First-principles data

Ir2S3 [Pbcn, No. 60], F(S), site 4c at 0 0.55 0.25, in the growth that favours it most; r2SCAN with HSE06 band edges (remark: further charges may be stable); E_form (EF at midgap) 1.04 eV
Sr4Se3S [P4/mmm, No. 123], Ho(Sr), site 1a at 0 0 0, in the growth that favours it most; r2SCAN+rVV10 with HSE06 band edges (remark: further charges may be stable); E_form (EF at midgap) -0.61 eV
SnHPO4 [P21/c, No. 14], C(O), site 4e at 0.49 0.08 0.77, in equilibrium with the phases into which the crystal would decompose; r2SCAN+rVV10 with HSE06 band edges (remark: further charges may be stable); E_form (EF at midgap) 2.80 eV
TeSe2 [R-3m, No. 166], Fe(Te), in the growth that favours it most; r2SCAN+rVV10 with HSE06 band edges (remark: further charges may be stable); E_form (EF at midgap) 0.54 eV
α-BeI2, H(i), in the growth that favours it most; r2SCAN+rVV10 with HSE06 band edges; E_form (EF at midgap) 1.51 eV
Cd4ZnS5 [R3m], Zn vacancy, in the growth that favours it most; r2SCAN with HSE06 band edges (remark: further charges may be stable); E_form (EF at midgap) 1.65 eV
orthorhombic ZnGeN2 [Pna21], Sb on Ge's site, in equilibrium with the phases into which the crystal would decompose; r2SCAN with HSE06 band edges (remark: further charges may be stable); E_form (EF at midgap) 2.11 eV
3C-SiC, W(C), in the growth that favours it most; r2SCAN with HSE06 band edges (remark: further charges may be stable); E_form (EF at midgap) 8.11 eV
Na6MgS4 [P63mc, No. 186], Cl(S), site 6c at 0.19 0.81 0.6, in the growth that favours it most; r2SCAN with HSE06 band edges; E_form (EF at midgap) -0.31 eV
Pb2ZrTiO6 [P4mm], Zr on Ti's site, in the growth that favours it most; r2SCAN with HSE06 band edges (remark: further charges may be stable); E_form (EF at midgap) 0.30 eV
Ba2YGaTe5 [Cmc21, No. 36], Si(Ga), in the growth that favours it most; r2SCAN+rVV10 with HSE06 band edges (remark: further charges may be stable); E_form (EF at midgap) 0.40 eV
Pb3GeO5 [P21, No. 4], V(Pb), site 2a at 0.01 0 0.02, in the growth that favours it most; r2SCAN with HSE06 band edges (remark: further charges may be stable); E_form (EF at midgap) 1.23 eV
Si2ON2 [Cmc21], interstitial Au, in the growth that favours it most; r2SCAN with HSE06 band edges; E_form (EF at midgap) 4.15 eV
MgCd2ZnTe4 [I-4, No. 82], V(Zn), in the growth that favours it most; r2SCAN+rVV10 with HSE06 band edges (remark: further charges may be stable); E_form (EF at midgap) 1.08 eV
MgSn2O5 [Cmcm, No. 63], Li(Mg), in the growth that favours it most; r2SCAN with HSE06 band edges (remark: further charges may be stable); E_form (EF at midgap) 1.45 eV
M-YTaO4 [C2/c, No. 15], V(Ta), in the growth that favours it most; r2SCAN with HSE06 band edges (remark: further charges may be stable); E_form (EF at midgap) 3.56 eV
BaPbF6 [R-3], F vacancy, in the growth that favours it most; r2SCAN with HSE06 band edges; E_form (EF at midgap) 0.60 eV
Bi2In4S9 [P-3c1, No. 165], S(Bi), in the growth that favours it most; r2SCAN with HSE06 band edges; E_form (EF at midgap) 1.39 eV
half-Heusler TaRuSb, C(Sb), in the growth that favours it most; r2SCAN with HSE06 band edges; E_form (EF at midgap) 5.99 eV
Li5La5Si4N12 [P-4b2, No. 117], Al(Si), in the growth that favours it most; r2SCAN with HSE06 band edges (remark: further charges may be stable); E_form (EF at midgap) 0.60 eV
Zr2WO4(PO4)2 [Pbcn, No. 60], Zr(i), in the growth that favours it most; r2SCAN with HSE06 band edges (remark: further charges may be stable); E_form (EF at midgap) 2.41 eV
triclinic NbS3, Br(S), site 2i at 0.04 0.13 0.84, in the growth that favours it most; r2SCAN+rVV10 with HSE06 band edges; E_form (EF at midgap) 1.64 eV
BaAu2O4 [I41/a, No. 88], O(i), in equilibrium with the phases into which the crystal would decompose; r2SCAN with HSE06 band edges (remark: further charges may be stable); E_form (EF at midgap) 2.33 eV
HfZrO4 [Cmmm], interstitial O, in the growth that favours it most; r2SCAN with HSE06 band edges; E_form (EF at midgap) 1.44 eV